First-principles data

Task: estimate the r2SCAN+U result for Zn2NiIrO6 [P21/c].
Answer: average Bader volume of Zn 9.0 Å^3, average Bader volume of Ni 8.6 Å^3, average Bader volume of Ir 10.5 Å^3 and average Bader volume of O 10.6 Å^3

Q: What does r2SCAN+rVV10 give for a film of Cr₂AlC(0001) [P6₃/mmc] on HfGeO₄(001) [I4₁/a], lattice match 2 (remark: this method failed a lab check: work of separation)?
A: The interface separation energy is 2.75 J/m².

Q: What does HSE06+D3(BJ) give for C₂₆H₁₆S₂ [P2/c, No. 13]?
A: The theoretical lowest direct bandgap is 3.263 eV.

Task: estimate the DFT-r2SCAN result for Zn₆AuHf₂ [P3̄m1, No. 164].
Answer: spectral width of the hyperbolic regime 0.00 eV and average interband contribution to Im(ε) in the 800–2500 nm range 45

Q: What does DFT-r2SCAN give for MgHf2S4 [Fd-3m]?
A: The minimum plasma frequency over polarization directions is 3.39 eV, the second-largest principal plasma energy ħω_p as a fraction of the largest is 1, the α_sol (flat surface) is 59 %, the light transmittance τv of a layer of thickness 10 nm under daylight illumination is 89 %, the Q_LSP (−ε′/ε″) at 633 nm is 0.00 and the reflectance at 633 nm is 3 %.

Q: What does r2SCAN+rVV10 give for amorphous Zr₀.₄₃Hf₀.₃₇Mg₀.₂O₁.₆₂N₀.₁₂ (remark: a learned potential made the glass)?
A: The dens. is 6.753 g/cc, the Young's modulus E is 148.785 GPa, the average coordination number of the cations is 6.019, the mean bond length ⟨d⟩ is 2.105 Å and the formation energy E_f is -3.424 eV atom⁻¹.

Task: estimate the DFT-r2SCAN result for CrMoW₄ [P4/mmm, No. 123].
Answer: elastic tensor component C11 526 GPa, elastic tensor component C12 187 GPa, elastic tensor component C13 191 GPa, elastic tensor component C33 533 GPa, elastic tensor component C44 126 GPa and elastic tensor component C66 130 GPa

Q: What does DFT-r2SCAN give for Pt2Cu [Cmcm]?
A: The lightness (L*) is 87, the redness (a*) is 0.00, the b* is 5 and the C*ab is 5.

Q: What does r2SCAN+rVV10 give for PdGeSe₃ [C2/m, No. 12] (600 K)?
A: The cubic anharmonicity of the forces at classical thermal amplitudes as a percentage of the harmonic term is 24, the four-phonon scattering as a percentage of all scattering of heat-carrying phonons is 24 and the percentage of lattice thermal conductivity from wave-like tunnelling is 3.

Task: estimate the r2SCAN+U shifted to the HSE06 gap result for MnCeRb₂O₄ [P2/m, No. 10].
Answer: principal index of refraction at λ = 589 nm with vibration direction 32° from c 1.87, index of refraction along b at a wavelength of 589 nm 1.99 and index of refraction at 15° to the a-axis for a wavelength of 589 nm 2.08

Task: estimate the DFT-HSE06 result for Cs3CeBi2Se6 [C2/m].
Answer: theoretical band-gap energy 2.58 eV

Task: estimate the DFT-r2SCAN result for L12 Al₃Lu.
Answer: interband contribution to ε2 at 3 eV 23 and interband contribution to ε2 at 5 eV 7.6

Q: What does MGGAC give for Cr₂Ti [Fd3̄m, No. 227] (uniaxial [111] strain of +2.4%) (remark: doubtful: the k-mesh, or the interpolation on it, may be too coarse)?
A: The density of states N(E) averaged over approximately EF ± 0.2 eV is 0.486 states/eV per atom.

Q: What does r2SCAN+rVV10 give for Bi₂AsSe [R3̄m, No. 166]?
A: The Bi 6s partial density of states at the Fermi level per eV per Bi atom is 0.010, the Bi 6p partial density of states at the Fermi level per eV per Bi atom is 0.72, the As 4s partial density of states at the Fermi level per eV per As atom is 0.078, the As 4p partial density of states at the Fermi level per eV per As atom is 0.12 and the Se 4p partial density of states at the Fermi level per eV per Se atom is 0.15.

Task: estimate the DD-r2SCANH result for Zn₄AsPN₆ [Cm, No. 8].
Answer: theoretical lowest direct bandgap 4.529 eV

Task: estimate the DFT-HSE06 result for AlGa₃P₂Sb₂ [Cmm2, No. 35].
Answer: lowest zone-center optical phonon frequency (negative if imaginary) 71.34 1/cm

Task: estimate the DFT-r2SCAN result for Cu2ZnSiTe4 [I-4].
Answer: crystallographic density Dx 5.72 g/cc, energy relative to competing phases 9 meV per atom and cohesive energy of the solid 3.11 eV atom⁻¹
As measured, Cu2ZnSiTe4 (tetragonal) has a density of 5.795 g/cm³ (from X-ray cell).

Task: estimate the DFT-r2SCAN result for W₂La₂N₅ [P4/mmm, No. 123].
Answer: electric field gradient Vzz at W 35.4 ×10²¹ V/m² and asymmetry parameter η of the W EFG tensor 0.00

Task: estimate the r2SCAN with HSE06 band edges result for Sr5Si3 on Si(001), with segregated F (remark: this method failed its lab check).
Answer: electron barrier height 0.35 eV and hole barrier height 0.77 eV

Q: What does r2SCAN+rVV10 and r2SCAN give for MgCaBaSbAs [Cmc2₁, No. 36]?
A: The mean energy of the longitudinal polar phonons is 22 meV.

Task: estimate the r2SCAN+rVV10 result for PuZnCsCl₆ [P312, No. 149].
Answer: μ_Pu 4.70 μ_B

Q: What does r2SCAN+rVV10 give for LaMgBi3 [Pbcm]?
A: The bismuth 6p band centre (filled states only, Fermi level at zero) is -2.63 eV.

Q: What does DFT-r2SCAN give for Ga₃IrSr₄ [Pmm2, No. 25]?
A: The reflectivity (450 nm) is 45 %, the reflectivity (550 nm) is 47 %, the reflectivity (633 nm) is 44 % and the reflectivity (650 nm) is 44 %.

Task: estimate the vdW-DF-cx, Reuss's bound, as under hydrostatic pressure result for NbSe₃ [P2₁/m, No. 11].
Answer: bulk modulus B0 44 GPa

Q: What does DFT-r2SCAN give for Au₂Ag [P3̄m1, No. 164]?
A: The E_form is -0.03 eV atom⁻¹.

Task: estimate the r2SCAN+U result for UGdBa₂O₆ [Fm3̄m, No. 225].
Answer: theoretical band-gap energy 2.77 eV

Q: What does DFT-r2SCAN give for In₂Pt₂Sc [Pmmn, No. 59]?
A: The Fermi-level density of states is 0.46 per eV per atom.

Q: What does DFT-r2SCAN give for Sc4Hf [Cmmm]?
A: The atomization energy per atom with SOC is 4.30 eV atom⁻¹.

Task: estimate the DFT-r2SCAN result for In₄CuTi₅ [P4/mmm, No. 123].
Answer: In 5p orbital occupancy per atom 2.5 and indium 5p band centre (filled states only, Fermi level at zero) -3.15 eV

Q: What does r2SCAN with HSE06 band edges give for Gd on Mg's site in LiNbO3-type MgTiO3 [R3c] (remark: further charges may be stable)?
A: The zero-phonon line energy E_ZPL for capture of a hole by the defect with charge 0 is 4.44 eV, the Franck-Condon shift dFC for capture of a hole by a center of charge 0 is 0.82 eV, the average vibrational quantum for hole capture by a center of charge 0 is 84 meV, the lower limit on the Huang–Rhys factor for hole capture by a center of charge 0 is 9.8, the classical barrier ΔEb for non-radiative hole capture in the 0 charge state is 3.98 eV and the luminescence peak if a centre of charge 0 captures a hole radiatively is 3.62 eV.

Task: estimate the DFT-PBEsol result for BaMgAg2V2O8 [P-3].
Answer: lowest zone-center optical phonon frequency (negative if imaginary) 31.82 1/cm

Task: estimate the r2SCANh result for Al₇GaLa₇PbO₂₄ [P1, No. 1].
Answer: theoretical electronic band gap Eg with SOC included 1.72 eV and energy relative to competing phases 34 meV per atom